Calculated properties

1. rhombohedral Ag6Ga3Al2 (space group #166): r2SCAN Al 3p orbital occupancy per atom 2.4, occupied Al 3p band centre relative to EF -4.03 eV
2. monoclinic C10H6Br2Cl2CuF2N2 (space group #14): r2SCAN+rVV10 H 1s orbital occupancy per atom 0.6, VBM-referenced center of mass of the occupied H 1s partial DOS -6.42 eV, Br 4p orbital occupancy per atom 5.0, VBM-referenced center of mass of the occupied Br 4p partial DOS -2.88 eV, Cl 3p orbital occupancy per atom 5.6, VBM-referenced center of mass of the occupied Cl 3p partial DOS -1.64 eV
3. Zr5Ru6Sn (space group Immm): r2SCAN Sn 5p orbital occupancy per atom 2.7, occupied Sn 5p band centre relative to EF -4.21 eV
4. orthorhombic Hf2NbVGe2 (space group #71): r2SCAN Ge 4s orbital occupancy per atom 1.3, occupied Ge 4s band centre relative to EF -9.37 eV, Ge 4p orbital occupancy per atom 3.1, occupied Ge 4p band centre relative to EF -3.25 eV
5. Cs3Y2PaS6 (space group C2/m): r2SCAN+rVV10 S 3p orbital occupancy per atom 4.8, occupied S 3p band centre relative to EF -4.31 eV
6. monoclinic RbCuIrCl6 (space group #5): r2SCAN+rVV10 Rb 4p orbital occupancy per atom 6.0, VBM-referenced center of mass of the occupied Rb 4p partial DOS -10.09 eV, Cu 3d orbital occupancy per atom 9.4, VBM-referenced center of mass of the occupied Cu 3d partial DOS -2.38 eV, Ir 5d orbital occupancy per atom 7.4, VBM-referenced center of mass of the occupied Ir 5d partial DOS -2.40 eV
7. tetragonal Ca2SnBiN (space group #123): r2SCAN Sn 5s orbital occupancy per atom 1.7, occupied Sn 5s band centre relative to EF -6.77 eV, Sn 5p orbital occupancy per atom 2.2, occupied Sn 5p band centre relative to EF -3.08 eV, Bi 6s orbital occupancy per atom 1.8, occupied Bi 6s band centre relative to EF -11.27 eV
8. rhombohedral CdMn2SnO6 (space group #146): r2SCAN+U Sn 5p orbital occupancy per atom 0.9, VBM-referenced center of mass of the occupied Sn 5p partial DOS -5.01 eV, O 2p orbital occupancy per atom 5.1, VBM-referenced center of mass of the occupied O 2p partial DOS -3.72 eV
9. orthorhombic LaMgCu2 (space group #59): r2SCAN La 5d orbital occupancy per atom 2.8, occupied La 5d band centre relative to EF -1.89 eV, La 4f orbital occupancy per atom 0.1, occupied La 4f band centre relative to EF -1.83 eV, Cu 3d orbital occupancy per atom 9.7, occupied Cu 3d band centre relative to EF -3.10 eV
10. hexagonal SrZnSi (space group #187): r2SCAN Zn 3d orbital occupancy per atom 10, occupied Zn 3d band centre relative to EF -7.40 eV, Si 3p orbital occupancy per atom 4.2, occupied Si 3p band centre relative to EF -1.95 eV
11. SrCaAl2Si2N6 (space group P1): r2SCAN Al 3p orbital occupancy per atom 0.9, VBM-referenced center of mass of the occupied Al 3p partial DOS -3.66 eV, Si 3p orbital occupancy per atom 1.1, VBM-referenced center of mass of the occupied Si 3p partial DOS -4.52 eV, N 2p orbital occupancy per atom 4.6, VBM-referenced center of mass of the occupied N 2p partial DOS -2.79 eV
12. triclinic C20H26Cl4F2N8P4 (space group #2): r2SCAN+rVV10 N 2p orbital occupancy per atom 4.0, VBM-referenced center of mass of the occupied N 2p partial DOS -3.79 eV, Cl 3p orbital occupancy per atom 5.3, VBM-referenced center of mass of the occupied Cl 3p partial DOS -3.60 eV, F 2p orbital occupancy per atom 5.2, VBM-referenced center of mass of the occupied F 2p partial DOS -5.99 eV